First-principles data

Compound & Symmetry & Method & Zn 3d electron count per atom (filled states) & Occupied Zn 3d band centre relative to E$_F$ [eV] \\
\hline
La$_3$Cu$_9$Zn$_2$ & Immm & r²SCAN & 10 & -7.50 \\